Computed values

Task: estimate the OFR2 result for a neutral missing Al atom (site 2 of 4) in TiWPt₂Al₄ (space group Pmm2) (32-atom cell, from the pure elements) (remark: doubtful: it includes the strain energy of another functional's geometry).
Answer: energy of formation 2.36 eV

Task: estimate the PBEsol result for a neutral Sc-on-Ru antisite in Sc3Ru2Ni (space group P4/mmm) (24-atom cell, from the pure elements).
Answer: energy of formation 1.70 eV

Q: What does HSE06 give for neutral Ga on the Sb site (site 2 of 2) in Ga₃PSb₂ (space group R3) (24-atom cell, from the pure elements) (remark: doubtful: it includes the strain energy of another functional's geometry)?
A: The energy of formation is 1.81 eV.

Task: estimate the HSE06 result for neutral Se on the Bi site in NiBiSe (space group P2₁3) (24-atom cell, from the pure elements) (remark: doubtful: it includes the strain energy of another functional's geometry).
Answer: energy of formation 0.61 eV

Task: estimate the HSE06 result for a neutral missing Ni atom in Ni₂Al₉ (space group P2₁/c) (44-atom cell, Al-rich) (remark: doubtful: it includes the strain energy of another functional's geometry).
Answer: energy of formation 0.62 eV

Q: What does r²SCAN give for a neutral Ni vacancy in Hf6NiGa2 (space group P-62m) (Ni-rich)?
A: The energy of formation is 1.98 eV.

Q: What does r²SCAN+U give for a neutral missing Ni atom in Ni₂GeO₄ (space group Fd3̄m) (Ni-rich)?
A: The energy of formation is 5.00 eV.

Task: estimate the PBEsol result for a neutral O interstitial in VNbMo2O10 (space group P4mm) (28-atom cell, from the pure elements).
Answer: energy of formation -0.43 eV

Task: estimate the r²SCAN result for a neutral Ge vacancy in Zr5Ge3 (space group P63/mcm) (Ge-rich).
Answer: energy of formation 4.24 eV

Q: What does AM05 give for a neutral missing Ba atom in BaAlGe (space group P6̄m2) (24-atom cell, from the pure elements) (remark: doubtful: it includes the strain energy of another functional's geometry)?
A: The energy of formation is 2.78 eV.

Q: What does PBEsol give for neutral Si on the Ru site in CaRuIrSi₂ (space group I4̄m2) (25-atom cell, from the pure elements)?
A: The energy of formation is 1.73 eV.

Task: estimate the MACE-MPA-0 (machine-learned potential) result for a neutral missing Ge atom (site 1 of 3) in La₂Pt₃InGe₄ (space group P4̄m2) (30-atom cell, from the pure elements).
Answer: energy of formation 1.56 eV